First-principles data

compound, space group, case, functional, maximum host-atom displacement [Å]
Ba2Zn6Sn3, #157, "neutral Zn self-interstitial (Zn_i), 33-atom host supercell", DFT-PBEsol, 1.155